With HSE, we obtain for MgPb₂TeO₆ in #225 a total magnetic moment per formula unit of 0.00 μB.
Calculations on Zn₂Ni₄CoSi₈ in #166 with r²SCAN yield a total magnetic moment per formula unit of 0.00 μB.
Calculations on AlGaZnO₄ in #74 with r²SCAN yield a total magnetic moment per formula unit of 0.00 μB.
Calculations on Pt₁₇La₂₇Ge in #1 with r²SCAN (remark: the magnetic order is undecided) yield a total magnetic moment per formula unit of 0.81 μB.
With r²SCAN, we obtain for VRe4N3 in P-6m2 a total magnetic moment per formula unit of 0.00 μB.
With r²SCAN, we obtain for TaNaO₂ in #194 a total magnetic moment per formula unit of 0.00 μB.
Calculations on CaCdSi2P4 in C2 with r²SCAN yield a total magnetic moment per formula unit of 0.00 μB.
Calculations on FeRhCaGe₂ in #119 with r²SCAN (remark: other calculations of this phase find no net moment) yield a total magnetic moment per formula unit of 2.55 μB.
Calculations on PtMg₂ in #140 with GGA-PBE yield a total magnetic moment per formula unit of 0.00 μB.
With r²SCAN, we obtain for L21 AlFe₂Cr (remark: other calculations of this phase find no net moment) a total magnetic moment per formula unit of 1.00 μB.
Calculations on Mn₂B₂Ga in #65 with GGA-PBEsol (remark: other calculations of this phase find no net moment) yield a total magnetic moment per formula unit of 0.75 μB.
With r2SCAN+U, we obtain for V₂Cr₂OF₆ in #227 a total magnetic moment per formula unit of 11.0 μB.
Calculations on CuTiS2 in R3m with r²SCAN (remark: the magnetic order is undecided) yield a total magnetic moment per formula unit of 0.25 μB.
With HSE, we obtain for lanthanum hydroxide oxide in #29 a total magnetic moment per formula unit of 0.00 μB.
Calculations on Heusler GaMnFe₂ with HSE (remark: not the ground state) yield a total magnetic moment per formula unit of 10.29 μB.
With GGA-PBEsol, we obtain for NiPd₃Co₄ in #38 (remark: another spin order may be lower) a total magnetic moment per formula unit of 8.70 μB.
Calculations on VRhCoPt in Pmmm with MS-PBEl (remark: doubtful) yield a total magnetic moment per formula unit of 0.81 μB.
With r²SCAN, we obtain for iridium diboride in #194 a total magnetic moment per formula unit of 0.00 μB.
Calculations on Be7HgSn8Sb16 in I-4 with HSEsol yield a total magnetic moment per formula unit of 0.00 μB.
Calculations on Hg₃TeS₂ in #9 with r2SCAN+rVV10 yield a total magnetic moment per formula unit of 0.00 μB.
With r2SCAN+rVV10, we obtain for Ga₃RhP₂ in #119 a total magnetic moment per formula unit of 0.00 μB.
With SCAN, we obtain for K2OsBr6 in Fm-3m a total magnetic moment per formula unit of 2.00 μB.
Calculations on SrAl4O7 in C2/c with r²SCAN yield a total magnetic moment per formula unit of 0.00 μB.
Calculations on AuTlF₄ in #127 with r²SCAN yield a total magnetic moment per formula unit of 0.00 μB.